We ran r2SCAN on delta-titanium(II) hydride(110) and found that its E_vac − EF is 3.7 eV. We ran r2SCAN on Er2Pt9Ga3(100) in C2/c, #15 and found that its E_vac − EF is 4.7 eV. When a film with its surfaces parallel to the (110) planes of ordered NbW0.5Mo0.5 (about 9 Å thick, with Cr for the outermost Mo) is calculated with PBEsol, the E_vac − EF is 4.5 eV.